Simulation summary

compound  space group  method  result
triclinic Mg4SSeTe2  P1, triclinic  PET-OMAD-S (machine-learned potential)  unit-cell volume 455.2 Å³; number of formula units Z 2
In$_8$LiPd$_6$  Pm-3m  r2SCAN  unit cell volume (15 atoms) 275.7 Å³
InO$_6$Pb$_2$Sb  P4/mmm  PBEsol  unit cell volume 137.8 Å³; number of atoms in the cell 10
CK$_2$LiMnO$_7$P  P2$_1$/m  r2SCAN+U  unit cell volume 362.7 Å³; number of atoms in the cell 26
Ni12Pt12B  Fmmm  r2SCAN  cell volume 1301 Å³; number of atoms in the cell 100; volume per atom 13.01 Å³
SnGeS2  Pm  rVV10  unit-cell volume 94.60 Å³; number of formula units Z 1
chalcopyrite zinc germanium arsenide  -  PBE  unit cell volume 375.5 Å³; number of formula units Z 4; volume per atom 23.47 Å³
rhombohedral In2GaAlP4 (indium gallium aluminum phosphide)  R3m, rhombohedral  PBE  cell volume V (hexagonal axes) 565.4 Å³; number of formula units Z 3
Ti8FeRh3  P4/mmm  r2SCAN  volume of the conventional unit cell (12 atoms) 179.5 Å³
PdPt  I4$_1$/amd  rev-vdW-DF2  unit cell volume 121.8 Å³; number of formula units Z 4; volume per atom 15.23 Å³
RuNiC  Fdd2  PBE  unit cell volume 513.1 Å³; number of atoms in the cell 48
CsNa3LiCa2Lu9O18  Cm  r2SCAN  volume of the unit cell (Z = 2) 1039 Å³